LAK run on FeSc₃Y₃SbP (space group Pm) finished: unit cell volume (Z = 1) = 211.5 Å³
r2SCAN run on InPtMg₂Sr (space group I4mm) finished: unit cell volume = 247.4 Å³, number of formula units Z = 2
rSCAN run on GeSb₂S₄ (space group I4̄m2) finished: unit cell volume (Z = 2) = 321.7 Å³
mBEEF run on Zn₂Li₂RbCsS₄ (space group C2) finished: unit cell volume = 463.3 Å³, number of formula units Z = 2, volume per atom = 23.16 Å³
r2SCAN run on NaKO (space group P4/nmm) finished: unit cell volume = 97.14 Å³, number of formula units Z = 2
PBEsol run on zircon-type lutetium arsenate finished: unit cell volume (24 atoms) = 304.0 Å³
r2SCAN run on SnGaV₄C₂ (space group P6̄m2) finished: unit cell volume = 100.3 Å³, number of atoms in the cell = 8
PBEsol run on Al₂In₂AsP₃ (space group R3m) finished: unit cell volume (hexagonal axes) = 562.0 Å³, number of formula units Z = 3
EAM (force field) run on AlAgTa (space group Imma) finished: unit cell volume = 208.5 Å³, number of atoms in the cell = 12
r2SCAN run on SnSc₂S₄ (space group Cmcm) finished: unit cell volume = 601.4 Å³, number of formula units Z = 4
PBEsol run on PtSrBr₆ (space group R3̄) finished: unit cell volume (hexagonal axes, Z = 3) = 711.4 Å³, volume per atom = 29.64 Å³
PBEsol run on SrPb₂S₃ (space group P3̄m1) finished: unit cell volume = 156.6 Å³, number of atoms in the cell = 6
PBEsol run on Li2YScSe4 (space group P2/m) finished: unit cell volume = 168.5 Å³, number of atoms in the cell = 8
SevenNet-0 (machine-learned potential) run on Al₂ZnAu₈ (space group P1̄) finished: unit cell volume (Z = 1) = 194.2 Å³
r2SCANh run on barium hexatitanate (BaTi₆O₁₃) (space group P1̄) finished: unit cell volume = 456.8 Å³, number of formula units Z = 2
MACE-MPA-0 (machine-learned potential) run on InTaN2O (space group C2/m) finished: unit cell volume (Z = 4) = 248.1 Å³, volume per atom = 12.41 Å³
GAM run on PtNiAl₃ (space group P3m1) finished: unit cell volume (5 atoms) = 75.24 Å³
r2SCAN+rVV10 run on AlHg₂CuSe₄ (space group I4̄) finished: unit cell volume = 397.4 Å³, number of formula units Z = 2
PET-OMat-S (machine-learned potential) run on W₇Ta (space group P2/m) finished: unit cell volume = 131.0 Å³, number of formula units Z = 1
r2SCAN+rVV10 run on AuLaSb₂ (space group P4/nmm) finished: unit cell volume (Z = 2) = 209.0 Å³
rev-vdW-DF2 run on delta-AuSn (space group P63/mmc) finished: unit cell volume = 96.41 Å³, number of formula units Z = 2
MACE-MPA-0+D3(BJ) (machine-learned potential) run on AlScYLaO₆ (space group R3) finished: unit cell volume (hexagonal axes, 30 atoms) = 352.9 Å³
SevenNet-l3i5 (machine-learned potential) run on Ga6AlN7 (space group C2/m) finished: unit cell volume (28 atoms) = 268.0 Å³
EAM (force field) run on AlCu₅Co₂ (space group R3̄m) finished: unit cell volume (hexagonal axes, Z = 3) = 292.2 Å³
r2SCAN run on CrTa2O6 (space group P42/mnm) finished: unit cell volume (Z = 2) = 200.7 Å³
r2SCAN+rVV10 run on CaUO3 (space group Pnma) finished: unit cell volume (Z = 4) = 295.0 Å³
r2SCAN+rVV10 run on CdBr₂·H₂O (space group Pnma) finished: unit cell volume (Z = 4) = 447.6 Å³
PET-MAD-S 1.6 (machine-learned potential) run on GaAl₃Cd₂Te₈ (space group C2) finished: unit cell volume = 921.5 Å³, number of formula units Z = 2
r2SCAN+rVV10 run on Cs2BeZrSe4 (space group Fddd) finished: unit cell volume (Z = 8) = 2177 Å³
r2SCAN+U+rVV10 run on Cu₂KH₃P₂O₈F₂ (space group C2/m) finished: unit cell volume (Z = 2) = 387.7 Å³
HSE12s run on Mg₅Eu (space group P6/mmm) finished: unit cell volume (Z = 1) = 167.3 Å³
r2SCAN+rVV10 run on Li₃K₄As₇Te₇O₄₂ (space group P3) finished: unit cell volume (Z = 1) = 871.9 Å³, volume per atom = 13.84 Å³